Simulation summary

B2 MgSc (Pm-3m) / r2SCAN / density of states within about 0.2 eV of the Fermi level: 1.066 states/eV per atom / Drude plasma energy (mean over directions): 4.521 eV / resistivity times mean free path, ρλ (mean over directions): 10.03 10⁻¹⁶ Ω m²
LiCu2Ge (Fm-3m) / AM05 / density of states within about 0.2 eV of the Fermi level: 0.228 states/eV per atom / mean Fermi velocity: 10.97 10⁵ m/s
Zr2MoC (P63/mmc) / PBEsol / density of states within about 0.2 eV of the Fermi level: 0.973 states/eV per atom
rock-salt ScS (Fm-3m), +2.4% uniaxial strain along [001], other dimensions held / LDA / density of states within about 0.2 eV of the Fermi level: 0.532 states/eV per atom / mean Fermi velocity: 7.104 10⁵ m/s
VAsBr, 2D form, two layers, parallel, As over a hollow / LDA / density of states within about 0.2 eV of the Fermi level: 0.995 states/eV per atom / spin polarisation near the Fermi level: -9.82 % / largest spin moment on one atom: 0.483 μB
hR3-CaSi2 / PBE / density of states within about 0.2 eV of the Fermi level: 0.229 states/eV per atom / mean Fermi velocity: 4.037 10⁵ m/s
HfSiSe (P4/nmm), on the lattice of HfSiS / RPBE / density of states within about 0.2 eV of the Fermi level: 0.153 states/eV per atom
(110)-oriented Fe3MnPtNi surface (P4mm), 3.6 Å film / PBEsol / density of states within about 0.2 eV of the Fermi level: 1.155 states/eV per atom / spin polarisation near the Fermi level: -61.02 % / largest spin moment on one atom: 3.588 μB